Simulation summary

With DFT (r2SCAN), we obtain for NiPd2Sb4 in C2/m (remark: metallic, and in good metals electrons carry most of the heat) a bulk over shear modulus of 2.45, a longitudinal sound speed of 4.10 km/s, a transverse sound speed of 2.11 km/s, a mean sound speed of 2.36 km/s, a Debye temperature of 255 K and a minimum lattice thermal conductivity of 0.61 W/(m K).

With DFT (r2SCAN), we obtain for AuHf<sub>2</sub>Pd<sub>3</sub> in P4mm, tetragonal (remark: metallic, and in good metals electrons carry most of the heat) a bulk over shear modulus of 2.63, a longitudinal sound speed of 4.33 km/s, a transverse sound speed of 2.18 km/s, a mean sound speed of 2.44 km/s, a Debye temperature of 282 K and a minimum lattice thermal conductivity of 0.73 W/(m K).

With DFT (r2SCAN), we obtain for Heusler GaRu<sub>2</sub>V a bulk over shear modulus of 1.99, a longitudinal sound speed of 6.59 km/s, a transverse sound speed of 3.61 km/s, a mean sound speed of 4.03 km/s, a Debye temperature of 506 K and a minimum lattice thermal conductivity of 1.4 W/(m K).

Calculations on parawollastonite (calcium metasilicate) with DFT (r2SCAN) yield a bulk over shear modulus of 2.02, a longitudinal sound speed of 7.66 km/s, a transverse sound speed of 4.18 km/s, a mean sound speed of 4.66 km/s, a Debye temperature of 586 K and a minimum lattice thermal conductivity of 1.6 W/(m K). Measurements on CaSiO3 (wollastonite, P-1) find a longitudinal speed of sound of 7.48 km/s, a transverse speed of sound of 4.26 km/s and a Debye temperature of 594 K (from elastic constants).

With DFT (r2SCAN), we obtain for Sc<sub>6</sub>SnZr in P4/mmm, tetragonal (remark: metallic, and in good metals electrons carry most of the heat) a bulk over shear modulus of 2.15, a longitudinal sound speed of 4.94 km/s, a transverse sound speed of 2.65 km/s, a mean sound speed of 2.96 km/s, a Debye temperature of 306 K and a minimum lattice thermal conductivity of 0.69 W/(m K).

Calculations on RbMoCl6 in Cm with r2SCAN+U+rVV10 yield a bulk over shear modulus of 2.41, a longitudinal sound speed of 2.70 km/s, a transverse sound speed of 1.40 km/s, a mean sound speed of 1.56 km/s, a Debye temperature of 151 K and a minimum lattice thermal conductivity of 0.32 W/(m K).

Calculations on AuNb<sub>4</sub>Ta<sub>4</sub> in I4/mmm, tetragonal with DFT (r2SCAN) (remark: metallic, and in good metals electrons carry most of the heat) yield a bulk over shear modulus of 3.12, a longitudinal sound speed of 4.58 km/s, a transverse sound speed of 2.17 km/s, a mean sound speed of 2.44 km/s, a Debye temperature of 278 K and a minimum lattice thermal conductivity of 0.72 W/(m K).

Calculations on Cr2Zn2Al7 in C2/m with DFT (r2SCAN) (remark: metallic, and in good metals electrons carry most of the heat) yield a bulk over shear modulus of 1.45, a longitudinal sound speed of 6.55 km/s, a transverse sound speed of 3.93 km/s, a mean sound speed of 4.34 km/s, a Debye temperature of 525 K and a minimum lattice thermal conductivity of 1.3 W/(m K).

With DFT (r2SCAN), we obtain for AlPt<sub>4</sub>Zn<sub>3</sub> in I4/mmm, tetragonal (remark: metallic, and in good metals electrons carry most of the heat) a bulk over shear modulus of 2.48, a longitudinal sound speed of 4.58 km/s, a transverse sound speed of 2.34 km/s, a mean sound speed of 2.63 km/s, a Debye temperature of 323 K and a minimum lattice thermal conductivity of 0.88 W/(m K).

Calculations on Co<sub>4</sub>InTi<sub>3</sub> in R-3m, rhombohedral with DFT (r2SCAN) (remark: metallic, and in good metals electrons carry most of the heat) yield a bulk over shear modulus of 1.67, a longitudinal sound speed of 6.19 km/s, a transverse sound speed of 3.57 km/s, a mean sound speed of 3.97 km/s, a Debye temperature of 495 K and a minimum lattice thermal conductivity of 1.3 W/(m K).

With r2SCAN+rVV10, we obtain for La<sub>8</sub>SSi<sub>3</sub>Te<sub>4</sub> in R-3m, rhombohedral (remark: metallic, and in good metals electrons carry most of the heat) a bulk over shear modulus of 1.74, a longitudinal sound speed of 4.35 km/s, a transverse sound speed of 2.48 km/s, a mean sound speed of 2.76 km/s, a Debye temperature of 260 K and a minimum lattice thermal conductivity of 0.52 W/(m K).

With DFT (r2SCAN), we obtain for O<sub>11</sub>P<sub>3</sub>RuSi in R-3c, rhombohedral a bulk over shear modulus of 1.56, a longitudinal sound speed of 5.68 km/s, a transverse sound speed of 3.34 km/s, a mean sound speed of 3.71 km/s, a Debye temperature of 480 K and a minimum lattice thermal conductivity of 1.3 W/(m K).

With r2SCAN+U, we obtain for MnAl<sub>2</sub>O<sub>4</sub> (manganese aluminate) in Imma, orthorhombic a bulk over shear modulus of 1.95, a longitudinal sound speed of 9.13 km/s, a transverse sound speed of 5.03 km/s, a mean sound speed of 5.61 km/s, a Debye temperature of 779 K and a minimum lattice thermal conductivity of 2.3 W/(m K).

Calculations on As<sub>4</sub>HfNi<sub>3</sub>PdZr<sub>2</sub> in Pm, monoclinic with DFT (r2SCAN) (remark: metallic, and in good metals electrons carry most of the heat) yield a bulk over shear modulus of 2.16, a longitudinal sound speed of 5.17 km/s, a transverse sound speed of 2.77 km/s, a mean sound speed of 3.09 km/s, a Debye temperature of 362 K and a minimum lattice thermal conductivity of 0.92 W/(m K).

With DFT (r2SCAN), we obtain for AgS<sub>2</sub>Y in P2/m, monoclinic a bulk over shear modulus of 2.98, a longitudinal sound speed of 4.15 km/s, a transverse sound speed of 2.00 km/s, a mean sound speed of 2.25 km/s, a Debye temperature of 234 K and a minimum lattice thermal conductivity of 0.55 W/(m K).

Calculations on CrPt<sub>12</sub>Y<sub>3</sub> in P4/mmm, tetragonal with DFT (r2SCAN) (remark: metallic, and in good metals electrons carry most of the heat) yield a bulk over shear modulus of 2.61, a longitudinal sound speed of 4.22 km/s, a transverse sound speed of 2.13 km/s, a mean sound speed of 2.38 km/s, a Debye temperature of 278 K and a minimum lattice thermal conductivity of 0.72 W/(m K).

Calculations on AlIrO4 in Cmmm with DFT (r2SCAN) yield a bulk over shear modulus of 1.93, a longitudinal sound speed of 7.30 km/s, a transverse sound speed of 4.04 km/s, a mean sound speed of 4.50 km/s, a Debye temperature of 625 K and a minimum lattice thermal conductivity of 1.9 W/(m K).

With DFT (r2SCAN), we obtain for PRuY in P-62m, hexagonal (remark: metallic, and in good metals electrons carry most of the heat) a bulk over shear modulus of 1.81, a longitudinal sound speed of 6.09 km/s, a transverse sound speed of 3.44 km/s, a mean sound speed of 3.83 km/s, a Debye temperature of 443 K and a minimum lattice thermal conductivity of 1.1 W/(m K).

Calculations on CaLa<sub>2</sub>RhSr in P4/mmm, tetragonal with DFT (r2SCAN) (remark: metallic, and in good metals electrons carry most of the heat) yield a bulk over shear modulus of 2.01, a longitudinal sound speed of 3.57 km/s, a transverse sound speed of 1.95 km/s, a mean sound speed of 2.18 km/s, a Debye temperature of 193 K and a minimum lattice thermal conductivity of 0.37 W/(m K).

With DFT (r2SCAN), we obtain for AgSc<sub>3</sub>Zn<sub>8</sub> in P3m1, trigonal (remark: metallic, and in good metals electrons carry most of the heat) a bulk over shear modulus of 1.86, a longitudinal sound speed of 4.94 km/s, a transverse sound speed of 2.76 km/s, a mean sound speed of 3.08 km/s, a Debye temperature of 363 K and a minimum lattice thermal conductivity of 0.91 W/(m K).

With DFT (r2SCAN), we obtain for InRh<sub>4</sub>Zn<sub>3</sub> in R-3m, rhombohedral (remark: metallic, and in good metals electrons carry most of the heat) a bulk over shear modulus of 2.39, a longitudinal sound speed of 5.24 km/s, a transverse sound speed of 2.72 km/s, a mean sound speed of 3.04 km/s, a Debye temperature of 375 K and a minimum lattice thermal conductivity of 1.0 W/(m K).

With r2SCAN+rVV10, we obtain for Ba<sub>4</sub>SnTe<sub>5</sub> in I4, tetragonal a bulk over shear modulus of 1.84, a longitudinal sound speed of 3.23 km/s, a transverse sound speed of 1.81 km/s, a mean sound speed of 2.02 km/s, a Debye temperature of 174 K and a minimum lattice thermal conductivity of 0.32 W/(m K).

With DFT (r2SCAN), we obtain for Rh<sub>6</sub>WZr in P4/mmm, tetragonal (remark: metallic, and in good metals electrons carry most of the heat) a bulk over shear modulus of 1.74, a longitudinal sound speed of 6.09 km/s, a transverse sound speed of 3.48 km/s, a mean sound speed of 3.86 km/s, a Debye temperature of 471 K and a minimum lattice thermal conductivity of 1.2 W/(m K).

With DFT (r2SCAN), we obtain for AlCo<sub>2</sub>Mo in P4/mmm, tetragonal (remark: metallic, and in good metals electrons carry most of the heat) a bulk over shear modulus of 1.41, a longitudinal sound speed of 6.40 km/s, a transverse sound speed of 3.87 km/s, a mean sound speed of 4.28 km/s, a Debye temperature of 551 K and a minimum lattice thermal conductivity of 1.5 W/(m K).

With r2SCAN+rVV10, we obtain for ClH<sub>2</sub>O<sub>2</sub>Tm in Pnma, orthorhombic a bulk over shear modulus of 1.70, a longitudinal sound speed of 4.48 km/s, a transverse sound speed of 2.57 km/s, a mean sound speed of 2.85 km/s, a Debye temperature of 380 K and a minimum lattice thermal conductivity of 1.1 W/(m K).

With r2SCAN+rVV10, we obtain for LaSTeY in R3m, rhombohedral (remark: metallic, and in good metals electrons carry most of the heat) a bulk over shear modulus of 1.77, a longitudinal sound speed of 4.72 km/s, a transverse sound speed of 2.68 km/s, a mean sound speed of 2.98 km/s, a Debye temperature of 295 K and a minimum lattice thermal conductivity of 0.62 W/(m K).

With DFT (r2SCAN), we obtain for P<sub>3</sub>V<sub>4</sub> in Cmcm, orthorhombic (remark: metallic, and in good metals electrons carry most of the heat) a bulk over shear modulus of 1.49, a longitudinal sound speed of 7.62 km/s, a transverse sound speed of 4.53 km/s, a mean sound speed of 5.02 km/s, a Debye temperature of 632 K and a minimum lattice thermal conductivity of 1.7 W/(m K).

Calculations on Au<sub>2</sub>BaS<sub>2</sub> in I4<sub>1</sub>/amd, tetragonal with r2SCAN+rVV10 yield a bulk over shear modulus of 3.88, a longitudinal sound speed of 2.75 km/s, a transverse sound speed of 1.21 km/s, a mean sound speed of 1.36 km/s, a Debye temperature of 136 K and a minimum lattice thermal conductivity of 0.32 W/(m K).

Calculations on HfMn4B2 in Cmmm with DFT (r2SCAN) (remark: metallic, and in good metals electrons carry most of the heat) yield a bulk over shear modulus of 1.24, a longitudinal sound speed of 6.09 km/s, a transverse sound speed of 3.79 km/s, a mean sound speed of 4.18 km/s, a Debye temperature of 553 K and a minimum lattice thermal conductivity of 1.5 W/(m K).

With DFT (r2SCAN), we obtain for corundum-type thulium(III) sulfide a bulk over shear modulus of 2.51, a longitudinal sound speed of 4.59 km/s, a transverse sound speed of 2.34 km/s, a mean sound speed of 2.62 km/s, a Debye temperature of 270 K and a minimum lattice thermal conductivity of 0.62 W/(m K).

With DFT (r2SCAN), we obtain for MnFeIr6 in P4/mmm (remark: metallic, and in good metals electrons carry most of the heat) a bulk over shear modulus of 1.80, a longitudinal sound speed of 5.20 km/s, a transverse sound speed of 2.94 km/s, a mean sound speed of 3.27 km/s, a Debye temperature of 405 K and a minimum lattice thermal conductivity of 1.1 W/(m K).

With DFT (r2SCAN), we obtain for HfZr3Ge2 in Fmm2 (remark: metallic, and in good metals electrons carry most of the heat) a bulk over shear modulus of 1.39, a longitudinal sound speed of 5.53 km/s, a transverse sound speed of 3.35 km/s, a mean sound speed of 3.70 km/s, a Debye temperature of 407 K and a minimum lattice thermal conductivity of 0.93 W/(m K).